Mo3GaC2 (P63/mmc)
functional: AM05
remark: doubtful: it includes the strain energy of another functional's geometry
formation enthalpy: -0.1 eV per atom

film of I-42d ZnGeAs<sub>2</sub>(100) on P-4m2 Si<sub>3</sub>Ge(110) [diamond structure (100)], lattice match 2
functional: r²SCAN+rVV10
remark: not checked against measurements
valence band offset ΔE<sub>v</sub> (positive if lower in Si<sub>3</sub>Ge): 0.30 eV
conduction band offset ΔE<sub>c</sub> (positive if lower in Si<sub>3</sub>Ge): 0.43 eV

HfFe4Zn (F-43m)
functional: r²SCAN
logarithmic derivative of the magnetic moment with respect to volume: 1.29
B: 122 GPa

AlCa<sub>2</sub>Zn (P4/mmm)
functional: r²SCAN
avg. Bader charge (Ca): 1.28 e
avg. Bader charge (Zn): -1.23 e
avg. Bader charge (Al): -1.33 e